Calculated properties

formula, symmetry, theory, volume [Å³ per atom]
Sc5Sb2P, Pnma, r2SCAN meta-GGA, 21.6